Simulation summary

1. Ba(SeH)I (C2/m): r2SCAN+rVV10 energy above hull 48 meV/atom, cohesive energy 3.54 eV/atom, density 4.13 g/cm³, formation energy with spin-orbit coupling -1.358 eV/atom
2. Fr<sub>2</sub>PdP<sub>2</sub> (Cmcm): r2SCAN+rVV10 energy above hull 0.0 meV/atom, density 6.26 g/cm³, formation energy with spin-orbit coupling -0.616 eV/atom